Computed values

r2SCAN gives Nb and Pd on each other's sites in D022 NbPd₃ (charge: 0) an energy to exchange two nearby atoms of 1.80 eV.

r2SCAN gives Pd and Zn on each other's sites in Pd₅ZnSe in P4/mmm (charge: 0) an energy to exchange two nearby atoms of 1.43 eV.

r2SCAN+U predicts that Mn and Sr on each other's sites in SrMn4O8 in C2/m (charge: 0) (remark: ends as another defect, in which an exchanged atom lies far from the site that it was given) has an energy to exchange two nearby atoms of 3.03 eV.

r2SCAN predicts that Cu and Sr on each other's sites in SrCu₂O₃ in Cmmm (charge: 0) (remark: ends as another defect, in which an exchanged atom lies far from the site that it was given) has an energy to exchange two nearby atoms of 2.66 eV.

r2SCAN predicts that Mo and Se on each other's sites in Mo₃Se₄ in R3̄ (charge: 0) has an energy to exchange two nearby atoms of 5.82 eV.

r2SCAN predicts that Fe and Pd on each other's sites in FePd₂Se₂ in Ibam (charge: 0) has an energy to exchange two nearby atoms of 0.50 eV.

r2SCAN predicts that F and O on each other's sites in tetragonal LaOF (charge: 0) has an energy to exchange two nearby atoms of 0.46 eV.

r2SCAN predicts that Al and Ge on each other's sites in Y₂AlGe₃ in Pnma (charge: 0) (remark: ends as another defect, in which an exchanged atom lies far from the site that it was given) has an energy to exchange two nearby atoms of 0.92 eV.

r2SCAN+rVV10 gives As and La on each other's sites in La4As3 in I-43d (charge: 0) an energy to exchange two nearby atoms of 5.18 eV.

r2SCAN+rVV10 predicts that Ge and S on each other's sites in delta-GeS2 in I41/acd (charge: 0) (remark: ends as another defect, in which an exchanged atom lies far from the site that it was given) has an energy to exchange two nearby atoms of 2.89 eV.

r2SCAN gives Hg and Tl on each other's sites in SmScHgTl in F4̄3m (charge: 0) an energy to exchange two nearby atoms of 0.11 eV.

r2SCAN+rVV10 gives Er and Pm on each other's sites in Tl3Pm2ErTe6 in C2/m (charge: 0) an energy to exchange two nearby atoms of 0.00 eV.